Computed values

ZnSnF6 (R-3) / PET-MAD-S 1.6 (machine-learned potential) / cell volume V (hexagonal axes) 265.3 Å³ / number of atoms in the cell 24 / volume per atom 11.06 Å³
TiPdIrAu (I-4m2) / GGA-PBEsol / cell volume V (Z = 2) 119.9 Å³
AgLiCdSiSeS3 (P1) / HSE / cell volume V (Z = 1) 177.9 Å³ / volume per atom 22.23 Å³
HfMoWO9 (P4mm) / r²SCAN / cell volume V (Z = 1) 178.1 Å³
Cs3CeF6 (Fm-3m) / SevenNet-l3i5+D3(BJ) (machine-learned potential) / cell volume V 1054 Å³ / number of atoms in the cell 40 / volume per atom 26.36 Å³
Y4ThN4 (R-3m) / r²SCAN / cell volume V (hexagonal axes, 27 atoms) 469.8 Å³
VCrB2 (Amm2) / LDA / cell volume V 66.16 Å³ / number of atoms in the cell 8
ZrZn3 (Fm-3m) / GGA-PBE / cell volume V (16 atoms) 263.3 Å³
HgZn3S2Se2 (P1) / PET-OMat-S+D3(BJ) (machine-learned potential) / cell volume V 180.1 Å³ / number of formula units Z 1
CdI2-type vanadium(II) chloride / r2SCAN-L / cell volume V (Z = 1) 65.97 Å³ / volume per atom 21.99 Å³
RuAl2 (I4/mmm) / GGA-PBEsol / cell volume V (Z = 2) 81.98 Å³ / volume per atom 13.66 Å³
Ag2CdGeTe3S (P1) / PET-OMat-S (machine-learned potential) / cell volume V (8 atoms) 244.9 Å³
Tl2LaPmS4 (P2/m) / r2SCAN+rVV10 / cell volume V (Z = 1) 224.2 Å³
IrPTe (Pmn2_1) / GGA-PBEsol / cell volume V (6 atoms) 113.7 Å³ / volume per atom 18.96 Å³
Ti6CuGa (P4/mmm) / r²SCAN / cell volume V (80 atoms) 1278 Å³ / volume per atom 15.98 Å³
InAlPAs (Cc) / rev-vdW-DF2 / cell volume V 396.2 Å³ / number of formula units Z 4 / volume per atom 24.76 Å³
In2GaAlN4 (R3m) / GGA-PBEsol / cell volume V (hexagonal axes) 315.4 Å³ / number of formula units Z 3
bixbyite In2O3 (Ia-3) / r²SCAN / cell volume V 1048 Å³ / number of formula units Z 16
Sr2BeAs2 (Ibam) / GGA-PBE / cell volume V (20 atoms) 506.2 Å³
Li2SiGeO5 (Cc) / rigid-ion Morse (force field) / cell volume V 445.8 Å³ / number of formula units Z 4
ThNi2Si2 (I4/mmm) / r²SCAN / cell volume V (Z = 2) 157.7 Å³ / volume per atom 15.77 Å³
RbAlSi2O6 (C222_1) / GGA-PBEsol / cell volume V 623.2 Å³ / number of formula units Z 4
K2LiV5O14·5H2O (P-1) / r²SCAN / cell volume V (74 atoms) 784.4 Å³
Zr2V3C2N3 (I4mm) / MACE-MPA-0 (machine-learned potential) / cell volume V (Z = 2) 213.0 Å³